| Compound | Symmetry | Method | Unit cell volume [Å³] | Number of formula units Z |
|---|---|---|---|---|
| Mg2SiGeAs4 | I-4 | LDA | 372.7 | 2 |